Zn₄Rh₅Sc in P4/mmm, No. 123 by DFT-r2SCAN → 3d orbital population per Sc atom (occupied states) 1.8, occupied Sc 3d band center relative to the Fermi level -2.42 eV, 4d orbital population per Rh atom (occupied states) 8.7, occupied Rh 4d band center relative to the Fermi level -2.07 eV, 3d orbital population per Zn atom (occupied states) 10, occupied Zn 3d band center relative to the Fermi level -6.74 eV
K₂RbIF₈ in I4̄m2, No. 119 by DFT-r2SCAN → 2p orbital population per F atom (occupied states) 5.6, barycentre of the filled part of the F 2p band referenced to the valence band edge Ev -2.11 eV
AlCu₂Se₂S in Cc, No. 9 by DFT-r2SCAN → 3d orbital population per Cu atom (occupied states) 9.6, occupied Cu 3d band center relative to the Fermi level -2.13 eV, 3p orbital population per Al atom (occupied states) 1.7, 4p orbital population per Se atom (occupied states) 4.7, occupied Se 4p band center relative to the Fermi level -3.39 eV, 3p orbital population per S atom (occupied states) 4.9
InAu₃Mg in Cm, No. 8 by DFT-r2SCAN → 5d orbital population per Au atom (occupied states) 9.7, occupied Au 5d band center relative to the Fermi level -5.03 eV, 5s orbital population per In atom (occupied states) 1.4, occupied In 5s band center relative to the Fermi level -6.19 eV, 5p orbital population per In atom (occupied states) 2.7, occupied In 5p band center relative to the Fermi level -3.98 eV
La8Rh3IrAu4 in R-3m by DFT-r2SCAN → 5d orbital population per Ir atom (occupied states) 8.0, occupied Ir 5d band center relative to the Fermi level -2.58 eV, 5d orbital population per Au atom (occupied states) 9.6, occupied Au 5d band center relative to the Fermi level -4.96 eV
GaCo₄Fe₂Si in R3̄m, No. 166 by DFT-r2SCAN → 3d orbital population per Fe atom (occupied states) 6.6, occupied Fe 3d band center relative to the Fermi level -3.54 eV, 3d orbital population per Co atom (occupied states) 7.9, occupied Co 3d band center relative to the Fermi level -2.46 eV, 4s orbital population per Ga atom (occupied states) 1.3, occupied Ga 4s band center relative to the Fermi level -8.05 eV
GaZnRhBa in R3m, No. 160 by DFT-r2SCAN → 4s orbital population per Ga atom (occupied states) 1.4, occupied Ga 4s band center relative to the Fermi level -6.81 eV, 4p orbital population per Ga atom (occupied states) 2.8, occupied Ga 4p band center relative to the Fermi level -2.77 eV
Ag₅Pt₂La₄ in P2/m, No. 10 by DFT-r2SCAN → 4d orbital population per Ag atom (occupied states) 9.8, occupied Ag 4d band center relative to the Fermi level -5.03 eV
In₅ZnLa₆ in Cmmm, No. 65 by DFT-r2SCAN → 5s orbital population per In atom (occupied states) 1.2, occupied In 5s band center relative to the Fermi level -5.30 eV, 5p orbital population per In atom (occupied states) 2.0, occupied In 5p band center relative to the Fermi level -1.38 eV
In₂PtRh₃La₂ in P3m1, No. 156 by DFT-r2SCAN → 5d orbital population per Pt atom (occupied states) 9.0, occupied Pt 5d band center relative to the Fermi level -3.12 eV, 5s orbital population per In atom (occupied states) 1.2, occupied In 5s band center relative to the Fermi level -6.07 eV, 5p orbital population per In atom (occupied states) 1.9, occupied In 5p band center relative to the Fermi level -2.91 eV
MnCdO₂Cl in P2₁/m, No. 11 by r2SCAN+U → 4d orbital population per Cd atom (occupied states) 9.9, barycentre of the filled part of the Cd 4d band referenced to the valence band edge Ev -6.84 eV, 3d orbital population per Mn atom (occupied states) 4.9, barycentre of the filled part of the Mn 3d band referenced to the valence band edge Ev -3.23 eV, 2p orbital population per O atom (occupied states) 5.2, barycentre of the filled part of the O 2p band referenced to the valence band edge Ev -2.64 eV
C3H7NO5 in P21/c by r2SCAN+rVV10 → 2p orbital population per C atom (occupied states) 2.0, barycentre of the filled part of the C 2p band referenced to the valence band edge Ev -5.44 eV, 1s orbital population per H atom (occupied states) 0.5, barycentre of the filled part of the H 1s band referenced to the valence band edge Ev -6.65 eV, 2p orbital population per O atom (occupied states) 4.7, barycentre of the filled part of the O 2p band referenced to the valence band edge Ev -3.02 eV
La2Pd3GaSn4 in P-4m2 by DFT-r2SCAN → 5p orbital population per Sn atom (occupied states) 2.7, occupied Sn 5p band center relative to the Fermi level -3.09 eV
Sn₄Fe₄Zr₃ in Pnma, No. 62 by DFT-r2SCAN → 5p orbital population per Sn atom (occupied states) 3.1, occupied Sn 5p band center relative to the Fermi level -3.34 eV
La3PdIn12 in P4/mmm by DFT-r2SCAN → 5d orbital population per La atom (occupied states) 2.5, occupied La 5d band center relative to the Fermi level -2.10 eV, 4f orbital population per La atom (occupied states) 0.1, occupied La 4f band center relative to the Fermi level -1.11 eV, 4d orbital population per Pd atom (occupied states) 9.4, occupied Pd 4d band center relative to the Fermi level -2.86 eV
Ag4InF8 in R-3m by DFT-r2SCAN → 2p orbital population per F atom (occupied states) 5.6, occupied F 2p band center relative to the Fermi level -4.14 eV
Mn3Pd12Sb in P4/mmm by DFT-r2SCAN → 3d orbital population per Mn atom (occupied states) 5.4, occupied Mn 3d band center relative to the Fermi level -2.89 eV, 4d orbital population per Pd atom (occupied states) 9.4, occupied Pd 4d band center relative to the Fermi level -2.71 eV, 5s orbital population per Sb atom (occupied states) 1.6, occupied Sb 5s band center relative to the Fermi level -9.79 eV
InZrAg₂ in Fm3̄m, No. 225 by DFT-r2SCAN → 5p orbital population per In atom (occupied states) 2.8, occupied In 5p band center relative to the Fermi level -3.25 eV
C₁₆H₁₄N₂O₄S in P2₁, No. 4 by r2SCAN+rVV10 → 2p orbital population per N atom (occupied states) 3.7, barycentre of the filled part of the N 2p band referenced to the valence band edge Ev -4.23 eV, 3p orbital population per S atom (occupied states) 1.5, barycentre of the filled part of the S 3p band referenced to the valence band edge Ev -7.34 eV
Sn₂Ni₂Nd in I4/mmm, No. 139 by DFT-r2SCAN → 5p orbital population per Sn atom (occupied states) 3.0, occupied Sn 5p band center relative to the Fermi level -2.99 eV
UCa₂Tl₃S₆ in C2/m, No. 12 by r2SCAN+rVV10 → 6s orbital population per Tl atom (occupied states) 1.9, barycentre of the filled part of the Tl 6s band referenced to the valence band edge Ev -4.03 eV, 6p orbital population per Tl atom (occupied states) 0.9, 6d orbital population per U atom (occupied states) 2.7, 5f orbital population per U atom (occupied states) 2.8, barycentre of the filled part of the U 5f band referenced to the valence band edge Ev -0.81 eV
SnS2 in I-42d by r2SCAN+rVV10 → 5s orbital population per Sn atom (occupied states) 1.2, barycentre of the filled part of the Sn 5s band referenced to the valence band edge Ev -8.07 eV, 5p orbital population per Sn atom (occupied states) 2.0, 3p orbital population per S atom (occupied states) 4.6, barycentre of the filled part of the S 3p band referenced to the valence band edge Ev -1.90 eV
PtCa₂Si₂ in C2/m, No. 12 by DFT-r2SCAN → 5d orbital population per Pt atom (occupied states) 9.2, occupied Pt 5d band center relative to the Fermi level -3.90 eV, 3p orbital population per Si atom (occupied states) 3.4, occupied Si 3p band center relative to the Fermi level -2.96 eV
Ta5Ga3 in I4/mcm by DFT-r2SCAN → 5d orbital population per Ta atom (occupied states) 4.0, occupied Ta 5d band center relative to the Fermi level -2.14 eV, 4s orbital population per Ga atom (occupied states) 1.0, occupied Ga 4s band center relative to the Fermi level -7.34 eV, 4p orbital population per Ga atom (occupied states) 2.4, occupied Ga 4p band center relative to the Fermi level -3.16 eV